First-principles data

Task: estimate the phonons alone in PBEsol, with the spins held in order, at 300 K result for MnCoAs (F-43m).
Answer: phonon-limited resistivity at 300 K 46.00 μΩ cm and phonon-limited mean free path of electrons at 300 K 3.1 nm